* La4AsS3 in Pm-3m: r²SCAN+rVV10 interband part of Im ε(ω) at a photon energy of 0.5 eV 11, interband part of Im ε(ω) at a photon energy of 0.75 eV 2.4, interband part of Im ε(ω) at a photon energy of 1 eV 1.6, interband part of Im ε(ω) at a photon energy of 1.25 eV 1.3, interband part of Im ε(ω) at a photon energy of 1.5 eV 1.1, interband part of Im ε(ω) at a photon energy of 2 eV 1.7
* tetragonal GaCu4Pt5 in P4/mmm: r²SCAN interband part of Im ε(ω) at a photon energy of 3 eV 13, interband part of Im ε(ω) at a photon energy of 5 eV 5.8
* tetragonal InPa2Sb3 in P-4m2: r²SCAN+rVV10 interband part of Im ε(ω) at a photon energy of 0.5 eV 93, interband part of Im ε(ω) at a photon energy of 0.75 eV 35, interband part of Im ε(ω) at a photon energy of 1 eV 22, interband part of Im ε(ω) at a photon energy of 1.25 eV 20, interband part of Im ε(ω) at a photon energy of 1.5 eV 25, interband part of Im ε(ω) at a photon energy of 2 eV 24
* orthorhombic Bi4PtRhBa2 in Amm2: r²SCAN+rVV10 interband part of Im ε(ω) at a photon energy of 0.5 eV 45, interband part of Im ε(ω) at a photon energy of 0.75 eV 31, interband part of Im ε(ω) at a photon energy of 1 eV 27, interband part of Im ε(ω) at a photon energy of 1.25 eV 23, interband part of Im ε(ω) at a photon energy of 1.5 eV 18, interband part of Im ε(ω) at a photon energy of 2 eV 14
* tetragonal Zn8Ni4La in I4/mmm: r²SCAN interband part of Im ε(ω) at a photon energy of 0.5 eV 80, interband part of Im ε(ω) at a photon energy of 0.75 eV 45, interband part of Im ε(ω) at a photon energy of 1 eV 29, interband part of Im ε(ω) at a photon energy of 1.25 eV 20, interband part of Im ε(ω) at a photon energy of 1.5 eV 17, interband part of Im ε(ω) at a photon energy of 2 eV 18
* rhombohedral ordered AuGa0.5Al0.5 in R3m: r²SCAN interband part of Im ε(ω) at a photon energy of 3 eV 10, interband part of Im ε(ω) at a photon energy of 5 eV 3.6
* Sc3MgCu8 in P3m1: r²SCAN interband part of Im ε(ω) at a photon energy of 3 eV 10, interband part of Im ε(ω) at a photon energy of 5 eV 6.5
* MoSi in Cmcm: r²SCAN interband part of Im ε(ω) at a photon energy of 0.5 eV 36, interband part of Im ε(ω) at a photon energy of 0.75 eV 25, interband part of Im ε(ω) at a photon energy of 1 eV 20, interband part of Im ε(ω) at a photon energy of 1.25 eV 18, interband part of Im ε(ω) at a photon energy of 1.5 eV 18, interband part of Im ε(ω) at a photon energy of 2 eV 20
* tetragonal Pt2Si: r²SCAN interband part of Im ε(ω) at a photon energy of 3 eV 9.3, interband part of Im ε(ω) at a photon energy of 5 eV 8.3
* TiCuGa in Imma: r²SCAN interband part of Im ε(ω) at a photon energy of 3 eV 11, interband part of Im ε(ω) at a photon energy of 5 eV 13
* cubic GaAuMg2 in Fm-3m: r²SCAN interband part of Im ε(ω) at a photon energy of 3 eV 2.0, interband part of Im ε(ω) at a photon energy of 5 eV 3.8
* hexagonal Sn2In3PdCa3 in P-62m: r²SCAN interband part of Im ε(ω) at a photon energy of 3 eV 12, interband part of Im ε(ω) at a photon energy of 5 eV 5.5
* Ti4C2SeS in P-6m2: r²SCAN interband part of Im ε(ω) at a photon energy of 3 eV 9.3, interband part of Im ε(ω) at a photon energy of 5 eV 13
* V2FePtN in P4/mmm: r²SCAN interband part of Im ε(ω) at a photon energy of 0.5 eV 71, interband part of Im ε(ω) at a photon energy of 0.75 eV 61, interband part of Im ε(ω) at a photon energy of 1 eV 40, interband part of Im ε(ω) at a photon energy of 1.25 eV 32, interband part of Im ε(ω) at a photon energy of 1.5 eV 28, interband part of Im ε(ω) at a photon energy of 2 eV 23
* orthorhombic AlCu in Cmcm: r²SCAN interband part of Im ε(ω) at a photon energy of 3 eV 20, interband part of Im ε(ω) at a photon energy of 5 eV 5.8
* monoclinic SnZr4Te5 in C2/m: r²SCAN+rVV10 interband part of Im ε(ω) at a photon energy of 3 eV 9.2, interband part of Im ε(ω) at a photon energy of 5 eV 8.6
* Mg2Zn2Ga in Immm: r²SCAN interband part of Im ε(ω) at a photon energy of 3 eV 13, interband part of Im ε(ω) at a photon energy of 5 eV 2.4
* orthorhombic Al4Pt4La3 in Immm: r²SCAN interband part of Im ε(ω) at a photon energy of 0.5 eV 71, interband part of Im ε(ω) at a photon energy of 0.75 eV 41, interband part of Im ε(ω) at a photon energy of 1 eV 33, interband part of Im ε(ω) at a photon energy of 1.25 eV 25, interband part of Im ε(ω) at a photon energy of 1.5 eV 24, interband part of Im ε(ω) at a photon energy of 2 eV 15
* tetragonal PdFeO4 in I41md: r²SCAN+U interband part of Im ε(ω) at a photon energy of 3 eV 10, interband part of Im ε(ω) at a photon energy of 5 eV 8.0
* tetragonal PdZrSc2O in P4/mmm: r²SCAN interband part of Im ε(ω) at a photon energy of 0.5 eV 38, interband part of Im ε(ω) at a photon energy of 0.75 eV 30, interband part of Im ε(ω) at a photon energy of 1 eV 27, interband part of Im ε(ω) at a photon energy of 1.25 eV 20, interband part of Im ε(ω) at a photon energy of 1.5 eV 18, interband part of Im ε(ω) at a photon energy of 2 eV 16
* orthorhombic In2AuYb in Cmcm: r²SCAN interband part of Im ε(ω) at a photon energy of 3 eV 15, interband part of Im ε(ω) at a photon energy of 5 eV 4.7
* orthorhombic Zn6ZrMg in Amm2: r²SCAN interband part of Im ε(ω) at a photon energy of 3 eV 16, interband part of Im ε(ω) at a photon energy of 5 eV 7.5
* orthorhombic CuSi2P3 in Imm2: r²SCAN interband part of Im ε(ω) at a photon energy of 3 eV 15, interband part of Im ε(ω) at a photon energy of 5 eV 14
* orthorhombic IrNi2Fe in Pmmn: r²SCAN interband part of Im ε(ω) at a photon energy of 0.5 eV 47, interband part of Im ε(ω) at a photon energy of 0.75 eV 60, interband part of Im ε(ω) at a photon energy of 1 eV 48, interband part of Im ε(ω) at a photon energy of 1.25 eV 44, interband part of Im ε(ω) at a photon energy of 1.5 eV 41, interband part of Im ε(ω) at a photon energy of 2 eV 39
* Mg2Zr3PdPt2Al in Amm2: r²SCAN interband part of Im ε(ω) at a photon energy of 0.5 eV 76, interband part of Im ε(ω) at a photon energy of 0.75 eV 28, interband part of Im ε(ω) at a photon energy of 1 eV 29, interband part of Im ε(ω) at a photon energy of 1.25 eV 32, interband part of Im ε(ω) at a photon energy of 1.5 eV 36, interband part of Im ε(ω) at a photon energy of 2 eV 23
* Ag4Zn in R-3m: r²SCAN interband part of Im ε(ω) at a photon energy of 0.5 eV 32, interband part of Im ε(ω) at a photon energy of 0.75 eV 23, interband part of Im ε(ω) at a photon energy of 1 eV 20, interband part of Im ε(ω) at a photon energy of 1.25 eV 19, interband part of Im ε(ω) at a photon energy of 1.5 eV 10, interband part of Im ε(ω) at a photon energy of 2 eV 4.8
* tetragonal AlMg3 in I4/mmm: r²SCAN interband part of Im ε(ω) at a photon energy of 0.5 eV 56, interband part of Im ε(ω) at a photon energy of 0.75 eV 58, interband part of Im ε(ω) at a photon energy of 1 eV 61, interband part of Im ε(ω) at a photon energy of 1.25 eV 56, interband part of Im ε(ω) at a photon energy of 1.5 eV 31, interband part of Im ε(ω) at a photon energy of 2 eV 14
* tetragonal Ga2InZn2 in P4/mbm: r²SCAN interband part of Im ε(ω) at a photon energy of 0.5 eV 273, interband part of Im ε(ω) at a photon energy of 0.75 eV 108, interband part of Im ε(ω) at a photon energy of 1 eV 53, interband part of Im ε(ω) at a photon energy of 1.25 eV 35, interband part of Im ε(ω) at a photon energy of 1.5 eV 22, interband part of Im ε(ω) at a photon energy of 2 eV 11
* orthorhombic GaNbTi2 in Cmcm: r²SCAN interband part of Im ε(ω) at a photon energy of 3 eV 18, interband part of Im ε(ω) at a photon energy of 5 eV 9.3
* TaCoRuGa in F-43m: r²SCAN interband part of Im ε(ω) at a photon energy of 3 eV 21, interband part of Im ε(ω) at a photon energy of 5 eV 12
* cubic AgPtMgY in F-43m: r²SCAN interband part of Im ε(ω) at a photon energy of 0.5 eV 55, interband part of Im ε(ω) at a photon energy of 0.75 eV 56, interband part of Im ε(ω) at a photon energy of 1 eV 18, interband part of Im ε(ω) at a photon energy of 1.25 eV 9.6, interband part of Im ε(ω) at a photon energy of 1.5 eV 6.9, interband part of Im ε(ω) at a photon energy of 2 eV 5.7
* tetragonal TaTiCu6S8 in P-4m2: r²SCAN interband part of Im ε(ω) at a photon energy of 3 eV 6.0, interband part of Im ε(ω) at a photon energy of 5 eV 4.4